the study of adsorption in HSE06+D4 (starting from r²SCAN's structures) run on (010)-oriented Hf3Co2Zn3 surface (space group #63) finished: energy change on oxygen adsorption using the HSE06 hybrid functional with Grimme's D4 dispersion = -2.373 eV
the study of adsorption in HSE06+D4 (starting from r²SCAN's structures) run on WSi (space group P4/nmm), (001) surface finished: energy change on oxygen adsorption using the HSE06 hybrid functional with Grimme's D4 dispersion = -0.44 eV
the study of adsorption in HSE06+D4 (starting from r²SCAN's structures) run on (131)-oriented TiTa5C6 surface (space group #12) finished: energy change on oxygen adsorption using the HSE06 hybrid functional with Grimme's D4 dispersion = -0.05 eV
the study of adsorption in HSE06+D4 (starting from r²SCAN's structures) run on (001)-oriented Ta5Ru6Sn surface (space group #10) finished: energy change on oxygen adsorption using the HSE06 hybrid functional with Grimme's D4 dispersion = -2.66 eV